r2SCAN gives MnAl$_2$Ge (Cmcm) a convex hull distance ΔE$_{hull}$ of 103 meV/atom, a cohesive energy per atom of 3.67 eV atom⁻¹, a total density of states (TDOS) at E$_F$ of 0.15 per eV per atom, a bare linear specific-heat coefficient γ$_b$ of 1.40 mJ/(mol K²) and a calculated density of 5.06 g/cm³.

r2SCAN gives RhZn$_6$ (Cmmm) a convex hull distance ΔE$_{hull}$ of 40 meV/atom, a cohesive energy per atom of 2.26 eV atom⁻¹, a total density of states (TDOS) at E$_F$ of 0.34 per eV per atom, a bare linear specific-heat coefficient γ$_b$ of 5.53 mJ/(mol K²) and a calculated density of 7.97 g/cm³.

r2SCAN predicts that SrIr6SiAs3 (P-6m2) has a convex hull distance ΔE$_{hull}$ of 64 meV/atom, a cohesive energy per atom of 5.75 eV atom⁻¹, a total density of states (TDOS) at E$_F$ of 0.39 per eV per atom, a bare linear specific-heat coefficient γ$_b$ of 10.0 mJ/(mol K²), a calculated density of 14.32 g/cm³ and a ΔH$_f$ (incl. SOC) of -0.464 eV atom⁻¹.

r²SCAN+rVV10 gives Cs$_3$Pu$_2$Br$_5$Cl$_2$ (I4/mmm) a convex hull distance ΔE$_{hull}$ of 84 meV/atom, a cohesive energy per atom of 3.65 eV atom⁻¹, a total density of states (TDOS) at E$_F$ of 0.10 per eV per atom, a bare linear specific-heat coefficient γ$_b$ of 2.6 mJ/(mol K²), a calculated density of 4.64 g/cm³ and a ΔH$_f$ (incl. SOC) of -1.926 eV atom⁻¹.

r2SCAN predicts that ScMgRhZn (F$\bar{4}$3m) has a convex hull distance ΔE$_{hull}$ of 89 meV/atom, a cohesive energy per atom of 3.69 eV atom⁻¹, a total density of states (TDOS) at E$_F$ of 0.53 per eV per atom, a bare linear specific-heat coefficient γ$_b$ of 5.04 mJ/(mol K²) and a calculated density of 5.96 g/cm³.

r2SCAN predicts that Cu$_2$AgAu$_2$Ga$_2$ (C2/m) has a convex hull distance ΔE$_{hull}$ of 73 meV/atom, a cohesive energy per atom of 3.38 eV atom⁻¹, a total density of states (TDOS) at E$_F$ of 0.25 per eV per atom, a bare linear specific-heat coefficient γ$_b$ of 4.20 mJ/(mol K²), a calculated density of 11.99 g/cm³ and a ΔH$_f$ (incl. SOC) of -0.072 eV atom⁻¹.

r²SCAN+rVV10 predicts that Pt2SnBi2 (P21/m) has a convex hull distance ΔE$_{hull}$ of 72 meV/atom, a cohesive energy per atom of 4.50 eV atom⁻¹, a total density of states (TDOS) at E$_F$ of 0.38 per eV per atom, a bare linear specific-heat coefficient γ$_b$ of 4.45 mJ/(mol K²), a calculated density of 12.36 g/cm³ and a ΔH$_f$ (incl. SOC) of -0.277 eV atom⁻¹.

r2SCAN gives NiCu$_{12}$Au$_3$ (P4/mmm) a convex hull distance ΔE$_{hull}$ of 6 meV/atom, a cohesive energy per atom of 3.88 eV atom⁻¹, a total density of states (TDOS) at E$_F$ of 0.24 per eV per atom, a bare linear specific-heat coefficient γ$_b$ of 9.0 mJ/(mol K²), a calculated density of 11.68 g/cm³ and a ΔH$_f$ (incl. SOC) of -0.035 eV atom⁻¹.

r2SCAN predicts that Y$_5$In$_2$O (Pnma) has a convex hull distance ΔE$_{hull}$ of 89 meV/atom, a cohesive energy per atom of 4.62 eV atom⁻¹, a total density of states (TDOS) at E$_F$ of 0.51 per eV per atom, a bare linear specific-heat coefficient γ$_b$ of 9.52 mJ/(mol K²) and a calculated density of 5.62 g/cm³.

r²SCAN+rVV10 predicts that Sr$_2$EuSe$_3$ (P$\bar{3}$m1) has a convex hull distance ΔE$_{hull}$ of 8 meV/atom, a cohesive energy per atom of 4.77 eV atom⁻¹, a total density of states (TDOS) at E$_F$ of 0.12 per eV per atom, a bare linear specific-heat coefficient γ$_b$ of 1.62 mJ/(mol K²) and a calculated density of 5.25 g/cm³.

r2SCAN gives Gd$_3$Ru$_4$Ge$_{13}$ (Pm$\bar{3}$n) a convex hull distance ΔE$_{hull}$ of 66 meV/atom, a cohesive energy per atom of 4.79 eV atom⁻¹, a total density of states (TDOS) at E$_F$ of 0.34 per eV per atom, a bare linear specific-heat coefficient γ$_b$ of 16.0 mJ/(mol K²) and a calculated density of 8.24 g/cm³.

r2SCAN predicts that Co3NiSb12 (R-3) has a convex hull distance ΔE$_{hull}$ of 11 meV/atom, a cohesive energy per atom of 3.22 eV atom⁻¹, a total density of states (TDOS) at E$_F$ of 0.29 per eV per atom, a bare linear specific-heat coefficient γ$_b$ of 10.9 mJ/(mol K²), a calculated density of 7.50 g/cm³ and a ΔH$_f$ (incl. SOC) of -0.128 eV atom⁻¹.

r2SCAN predicts that LaNi2Cu3 (P6/mmm) has a convex hull distance ΔE$_{hull}$ of 0.0 meV/atom, a cohesive energy per atom of 4.36 eV atom⁻¹, a total density of states (TDOS) at E$_F$ of 0.33 per eV per atom, a bare linear specific-heat coefficient γ$_b$ of 4.68 mJ/(mol K²) and a calculated density of 8.43 g/cm³. Measurements on it find a Sommerfeld coefficient of 8.58 mJ/(mol K²) (Haucke compound, polycrystal, low-temperature calorimetry).

r2SCAN predicts that BaAgAl (P2$_1$/c) has a convex hull distance ΔE$_{hull}$ of 41 meV/atom, a cohesive energy per atom of 3.09 eV atom⁻¹, a total density of states (TDOS) at E$_F$ of 0.37 per eV per atom, a bare linear specific-heat coefficient γ$_b$ of 2.58 mJ/(mol K²) and a calculated density of 5.16 g/cm³.

r2SCAN predicts that VCrPt$_2$ (Cmmm) has a convex hull distance ΔE$_{hull}$ of 52 meV/atom, a cohesive energy per atom of 5.41 eV atom⁻¹, a total density of states (TDOS) at E$_F$ of 0.89 per eV per atom, a bare linear specific-heat coefficient γ$_b$ of 8.36 mJ/(mol K²), a calculated density of 14.29 g/cm³ and a ΔH$_f$ (incl. SOC) of -0.518 eV atom⁻¹.

r2SCAN gives β-LaYbS$_3$ a convex hull distance ΔE$_{hull}$ of 52 meV/atom, a cohesive energy per atom of 5.26 eV atom⁻¹, a total density of states (TDOS) at E$_F$ of 0.16 per eV per atom, a bare linear specific-heat coefficient γ$_b$ of 1.85 mJ/(mol K²), a calculated density of 5.66 g/cm³ and a ΔH$_f$ (incl. SOC) of -2.314 eV atom⁻¹. Experiment gives LaYbS3 (α, YScS3 type, Pna21) a density of 5.57 g/cm³ (single crystal, X-ray).

r2SCAN predicts that MnRh$_4$Al$_5$ (P4/mmm) has a convex hull distance ΔE$_{hull}$ of 14 meV/atom, a cohesive energy per atom of 5.28 eV atom⁻¹, a total density of states (TDOS) at E$_F$ of 0.24 per eV per atom, a bare linear specific-heat coefficient γ$_b$ of 5.6 mJ/(mol K²) and a calculated density of 7.49 g/cm³.

r2SCAN predicts that Ti$_2$Fe$_4$Al$_3$ (P$\bar{3}$m1) has a convex hull distance ΔE$_{hull}$ of 22 meV/atom, a cohesive energy per atom of 4.61 eV atom⁻¹, a total density of states (TDOS) at E$_F$ of 0.17 per eV per atom, a bare linear specific-heat coefficient γ$_b$ of 3.69 mJ/(mol K²) and a calculated density of 5.87 g/cm³.

r²SCAN+rVV10 gives Nb2CSe2 (P-3m1) a convex hull distance ΔE$_{hull}$ of 9 meV/atom, a cohesive energy per atom of 6.26 eV atom⁻¹, a total density of states (TDOS) at E$_F$ of 0.19 per eV per atom, a bare linear specific-heat coefficient γ$_b$ of 2.30 mJ/(mol K²) and a calculated density of 6.80 g/cm³.

r²SCAN+U gives ZnCoIrO$_6$ (P$\bar{3}$1c) a convex hull distance ΔE$_{hull}$ of 133 meV/atom, a total density of states (TDOS) at E$_F$ of 0.40 per eV per atom, a bare linear specific-heat coefficient γ$_b$ of 8.46 mJ/(mol K²), a calculated density of 7.50 g/cm³ and a ΔH$_f$ (incl. SOC) of -0.997 eV atom⁻¹.

r2SCAN predicts that La$_3$Au$_2$Zn$_4$ (C2/m) has a convex hull distance ΔE$_{hull}$ of 13 meV/atom, a cohesive energy per atom of 3.33 eV atom⁻¹, a total density of states (TDOS) at E$_F$ of 0.71 per eV per atom, a bare linear specific-heat coefficient γ$_b$ of 15.12 mJ/(mol K²), a calculated density of 8.57 g/cm³ and a ΔH$_f$ (incl. SOC) of -0.621 eV atom⁻¹.

r2SCAN gives TiCu$_8$Zn$_2$ (C2/m) a convex hull distance ΔE$_{hull}$ of 35 meV/atom, a cohesive energy per atom of 3.59 eV atom⁻¹, a total density of states (TDOS) at E$_F$ of 0.38 per eV per atom, a bare linear specific-heat coefficient γ$_b$ of 9.9 mJ/(mol K²) and a calculated density of 8.48 g/cm³.

r2SCAN predicts that Pd$_5$Zn$_2$In (Pbam) has a convex hull distance ΔE$_{hull}$ of 50 meV/atom, a cohesive energy per atom of 3.75 eV atom⁻¹, a total density of states (TDOS) at E$_F$ of 0.25 per eV per atom, a bare linear specific-heat coefficient γ$_b$ of 4.72 mJ/(mol K²) and a calculated density of 10.65 g/cm³.

r2SCAN predicts that YPdAl$_4$Ge$_2$ (R$\bar{3}$m) has a convex hull distance ΔE$_{hull}$ of 0.0 meV/atom, a cohesive energy per atom of 4.40 eV atom⁻¹, a total density of states (TDOS) at E$_F$ of 0.19 per eV per atom, a bare linear specific-heat coefficient γ$_b$ of 3.52 mJ/(mol K²) and a calculated density of 4.80 g/cm³.

r²SCAN+rVV10 predicts that Ge$_3$As$_2$Te$_6$ (R3m) has a convex hull distance ΔE$_{hull}$ of 21 meV/atom, a cohesive energy per atom of 3.05 eV atom⁻¹, a total density of states (TDOS) at E$_F$ of 0.08 per eV per atom, a bare linear specific-heat coefficient γ$_b$ of 2.0 mJ/(mol K²), a calculated density of 6.21 g/cm³ and a ΔH$_f$ (incl. SOC) of -0.017 eV atom⁻¹. As measured, Ge3As2Te6 (trigonal, R-3m) has a density of 6.29 g/cm³ (X-ray density).

r2SCAN predicts that Zn$_2$Sn$_2$As$_3$N (C2) has a convex hull distance ΔE$_{hull}$ of 92 meV/atom, a cohesive energy per atom of 2.98 eV atom⁻¹, a total density of states (TDOS) at E$_F$ of 0.002 per eV per atom, a bare linear specific-heat coefficient γ$_b$ of 0.040 mJ/(mol K²), a calculated density of 5.81 g/cm³ and a ΔH$_f$ (incl. SOC) of -0.125 eV atom⁻¹.

r2SCAN gives Zr3GaCN (P-3m1) a convex hull distance ΔE$_{hull}$ of 74 meV/atom, a cohesive energy per atom of 6.58 eV atom⁻¹, a total density of states (TDOS) at E$_F$ of 0.36 per eV per atom, a bare linear specific-heat coefficient γ$_b$ of 5.16 mJ/(mol K²) and a calculated density of 6.71 g/cm³.

r2SCAN gives Y6NiS5 (C2/m) a convex hull distance ΔE$_{hull}$ of 0.0 meV/atom, a cohesive energy per atom of 5.65 eV atom⁻¹, a total density of states (TDOS) at E$_F$ of 0.27 per eV per atom, a bare linear specific-heat coefficient γ$_b$ of 7.7 mJ/(mol K²) and a calculated density of 4.85 g/cm³.

r2SCAN gives Hf3Zr3CoGa2 (P-62m) a convex hull distance ΔE$_{hull}$ of 13 meV/atom, a cohesive energy per atom of 5.60 eV atom⁻¹, a total density of states (TDOS) at E$_F$ of 1.04 per eV per atom, a bare linear specific-heat coefficient γ$_b$ of 22.14 mJ/(mol K²), a calculated density of 9.53 g/cm³ and a ΔH$_f$ (incl. SOC) of -0.429 eV atom⁻¹.

r²SCAN+rVV10 gives Pr$_2$Co$_2$I (P6$_3$/mmc) a convex hull distance ΔE$_{hull}$ of 0.0 meV/atom, a total density of states (TDOS) at E$_F$ of 0.55 per eV per atom, a bare linear specific-heat coefficient γ$_b$ of 6.55 mJ/(mol K²), a calculated density of 6.95 g/cm³, a net magnetic moment excluding 4f moments of 2.58 μB per formula unit and a ΔH$_f$ (incl. SOC) of -0.571 eV atom⁻¹.

r2SCAN predicts that PrAuAl (Pnma) (remark: 4f levels left out) has a convex hull distance ΔE$_{hull}$ of 0.0 meV/atom, a total density of states (TDOS) at E$_F$ of 0.75 per eV per atom, a bare linear specific-heat coefficient γ$_b$ of 5.31 mJ/(mol K²), a calculated density of 8.94 g/cm³ and a ΔH$_f$ (incl. SOC) of -0.801 eV atom⁻¹.

r2SCAN gives HfMoGa$_2$ (Pnma) a convex hull distance ΔE$_{hull}$ of 68 meV/atom, a cohesive energy per atom of 4.79 eV atom⁻¹, a total density of states (TDOS) at E$_F$ of 0.39 per eV per atom, a bare linear specific-heat coefficient γ$_b$ of 3.72 mJ/(mol K²), a calculated density of 10.31 g/cm³ and a ΔH$_f$ (incl. SOC) of -0.371 eV atom⁻¹.